Computed values

[r²SCAN with HSE06 band edges] Ti3Ir on amorphous ZrO2 (remark: a learned potential made the glass; doubtful): hole barrier = 4.202 eV
[DFT (r2SCAN)] BaInMg (space group Imm2): states at the Fermi level = 0.54 per eV per atom
[DFT (r2SCAN)] WHfO4 (space group Imm2): lowest optical phonon at the zone centre (negative if imaginary) = 13.15 cm⁻¹
[r²SCAN+rVV10] melt-quenched amorphous Zr31.7Ba5.6O50.2N12.5 (remark: a learned potential made the glass): harmonic heat capacity (500 K) = 0.485 J/(g K), harmonic heat capacity (600 K) = 0.500 J/(g K)
[DFT (r2SCAN)] Al3FeGe2Y3 (space group P-62m): bulk modulus = 90 GPa
[DFT (r2SCAN)] Ce2HN2 (space group P-3m1): volume = 15.5 Å³/atom
[DFT (r2SCAN)] B6Er2Ni3 (space group Cmmm): shear modulus = 150 GPa, Young's modulus = 362 GPa, Poisson ratio = 0.20, density = 8.47 g/cm³, hydrostatic bulk modulus = 202 GPa, universal anisotropy index = 0.06
[rigid-ion Morse (force field)] Mg2ZrTiO6 (space group P4/mmm): lowest optical phonon at the zone centre (negative if imaginary) = -187.3 cm⁻¹